First-principles data

Q: What does DFT-r2SCAN give for tetragonal Ga4InAu3La2 in P-4m2, #115?
A: The La 5d contribution to N(EF) in states per eV per La atom is 0.63, the La 4f contribution to N(EF) in states per eV per La atom is 0.098, the Au 5d contribution to N(EF) in states per eV per Au atom is 0.087, the In 5s contribution to N(EF) in states per eV per In atom is 0.038, the In 5p contribution to N(EF) in states per eV per In atom is 0.18 and the Ga 4s contribution to N(EF) in states per eV per Ga atom is 0.040.